GeSc<sub>4</sub>Te<sub>3</sub> (001) in No. 139, outermost layer Sc, subsurface 2 Te / DFT-r2SCAN / WF 3.36 eV
Fe(110) on top of WO<sub>3</sub>(010) / r2SCAN+rVV10 / equilibrium interface separation d<sub>eq</sub> 0.77 Å